compound, space group, theory, result
CaRu2Zn2B, P4/mmm, TPSS, heat of formation -0.18 eV/atom
Ca3PdSn3Ge2, P-62m, r²SCAN, reflectivity at 450 nm 51 %; reflectivity at 550 nm 52 %; reflectivity at 633 nm 55 %; reflectivity at 650 nm 55 %
TiCl3, C2/c, r2SCAN+U+rVV10, paramagnetic Curie temperature θp -9.4 K
Li2MnBr4, Cmmm, r2SCAN+U, TN 3.9 K; molecular-field ordering temperature 6.5 K; paramagnetic Curie temperature θp -1.7 K; spin-wave bandwidth 1.4 meV; fastest spin-wave speed 0.36 km/s; lowest magnon velocity 0.15 km/s